compound & space group & case & functional & remark & result & experiment \\
\hline
Pd4PtAg & #70 & - & r²SCAN + spin-orbit coupling & - & magnetic anisotropy constant 4.22 MJ/m³; magnetic anisotropy energy 0.48 meV per magnetic atom; magnetic anisotropy field 53 T; magnetic hardness parameter 11.43; bound on the energy product 8 kJ/m³; spin magnetisation 0.20 T & - \\
Mg2Pt4Ag2B & I4/mmm & - & r2SCAN & - & resistivity at 300 K 8.3 μΩ cm & - \\
WMoRe4C4 & P-6m2 & (10-12) surface & r2SCAN & - & surface energy 3.77 J/m2 & - \\
V4CoPt5 & #47 & - & r2SCAN & - & mean Bader basin volume (V) 9.7 Å³; mean Bader basin volume (Co) 10.7 Å³; mean Bader basin volume (Pt) 18.2 Å³ & - \\
NaMgSb & F-43m & - & HSE06 & - & calculated band gap 1.77 eV & - \\
rhombohedral BaTiO3 & R3m & - & GW (G₀W₀@r²SCAN) & - & calculated least direct gap 4.65 eV; quasiparticle weight at valence top 0.74; quasiparticle weight at conduction bottom 0.75; calculated band gap with spin-orbit coupling 4.24 eV; calculated least direct gap with spin-orbit coupling 4.60 eV & BaTiO3 (P4mm): band gap 3.1 eV (bulk); BaTiO3 (tetragonal, P4mm): smallest direct gap 3.13 eV (single crystal, 298 K, from k^2 extrapolation, optical absorption edge) \\
In0.3125Ga0.6875As/In0.5Ga0.5P on In0.3125Ga0.6875As(001) & - & - & HSE06 + spin-orbit coupling & - & electron barrier from the first layer into the second 0.485 eV; hole barrier from the first layer into the second 0.359 eV; calculated first layer's gap 0.793 eV; calculated second layer's gap 1.64 eV & - \\
Au3SbS3 & #161 & evaluated at temperature T = 600 K & r2SCAN & - & cubic forces at classical thermal displacements percent of harmonic 29; four phonon percent of heat carrying phonons scattering 36; tunnelling percent of conductivity 24 & - \\
AuAl & #11 & - & r2SCAN & - & absorption of a small sphere in water (400 to 700 nm) 11 μm²/μm³; absorption of a small sphere in water (700 to 1350 nm) 4.8 μm²/μm³ & - \\
alpha-VO(TeO3) & #14 & - & r²SCAN+U shifted to the HSE06 gap & - & calculated onset above band gap 0.18 eV; onset of direct absorption at 10 per μm 3.21 eV; direct absorption at 589 nm 0.00 per μm; efficiency of an ideal solar cell 0.5 μm thick by direct absorption 6.5 % & - \\
Ti4AuC2P & #187 & - & r2SCAN & - & states at the Fermi level per eV per atom of its element (Ti 3d) 0.96; states at the Fermi level per eV per atom of its element (Au 5d) 0.14; states at the Fermi level per eV per atom of its element (C 2p) 0.092; states at the Fermi level per eV per atom of its element (P 3p) 0.23 & - \\
Ba2CdO2Br2 & C2/m & - & r²SCAN+rVV10 & - & mean Bader charge (Ba) 1.54 e; mean Bader charge (Cd) 1.09 e; mean Bader charge (O) -1.31 e; mean Bader charge (Br) -0.78 e & - \\
In5PSb4 & R3m & +3% biaxial strain in the (0001) plane & LDA & - & density of states within about 0.2 eV of the Fermi level 0.077 states/eV per atom & - \\
AgInSnS4 & #74 & - & r2SCAN & - & formation energy -0.56 eV/atom & - \\
PbBr2(001) [Pnma] on top of KLaTe2(0001) [R-3m] & - & - & r²SCAN+rVV10 & - & work of separation 0.40 J/m²; shortest distance across 3.17 Å; interface dipole 1.26 eV & - \\
ZnAl2GeN4 & I-42m & - & r²SCAN+rVV10 & - & volume 10.8 Å³/atom & - \\
Ca2Zn2Al3 & #12 & - & r2SCAN & - & nearest neighbours (Zn–Al) 2.64 Å; nearest neighbours (Al–Al) 2.67 Å; nearest neighbours (Ca–Al) 3.10 Å & - \\
RuIrNi4Al2C & #123 & uniaxial strain ε = +2.4% along [110] & LDA & - & density of states within about 0.4 eV of the Fermi level 0.650 states/eV per atom & - \\
Cu16OsMo7O32 & #1 & - & r2SCAN & the magnetic order is undecided & magnetic moment 0.04 μB/atom & - \\
As2Se2S & #12 & Se-on-S antisite & DD-RSH-CAM & - & transition level above valence band (0/-2) 0.84 eV; transition level below conduction band (0/-2) 0.19 eV & - \\
ZrCrP & #62 & - & r2SCAN & - & quadrupole coupling size (Cr) 5.05 MHz; highest NQR line (Cr) 2.88 MHz; field gradient Vzz (P) 1.72 ×10²¹ V/m²; field gradient's asymmetry (P) 0.45 & - \\
Ag2PdSnF8 & #2 & - & SevenNet-0 (machine-learned potential) & doubtful: it relaxed to a cell whose proportions differ from the given one's by over 8% & shear modulus (Hill average) 6.99 GPa; Young's modulus (Hill average) 19.61 GPa; Poisson's ratio (Hill average) 0.403; longitudinal speed of sound in a polycrystal 2.972 km/s; transverse speed of sound in a polycrystal 1.197 km/s; elastic Debye temperature 157.5 K & - \\
InRuO4 & #13 & - & r2SCAN & - & formation energy -1.37 eV/atom & - \\
LiLa2HO3 & Immm & - & r2SCAN & - & gap slope with pressure 0.2 meV/GPa; calculated gap slope with log volume -0.03 eV; calculated least direct gap slope with log volume -0.91 eV; hydrostatic bulk modulus 132 GPa & - \\